According to r²SCAN+DMFT at 600 K with J = 0.44 eV and a fixed double counting, pyrite CoS2 (j: 0.44, double counting: fixed, bands: r2scan, kelvin: 600) has a proportion of states on the magnetic ions at the poorer edge of the DMFT band gap, defined as 0 if the gap is absent or set by a broad band of 0.00 %.

According to PBEsol+DMFT at 600 K, Ti6ON5 (C2/m) has a proportion of states on the magnetic ions at the poorer edge of the DMFT band gap, defined as 0 if the gap is absent or set by a broad band of 0.00 %.